Mn3Co4Al in Im-3m was studied in r2SCAN meta-GGA, where its magnetic moment equals 12.1 μB per formula unit.